SrY2Zn3 (space group P4/mmm, #123) | r²SCAN | unscreened plasma energy of free electrons: 3.66 eV | least unscreened plasma energy over polarisations: 2.42 eV | lowest plasmon: 11.98 eV | plasmonic quality −ε1/ε2 at 633 nm: 0.16 | sunlight absorbed by an opaque piece: 43 % | daylight through a 10 nm film: 31 %
Sn2Te3 (space group R-3m, #166) | PET-OMat-S (machine-learned potential) (remark: doubtful: it includes the strain energy of another functional's geometry) | formation energy: -0.17 eV per atom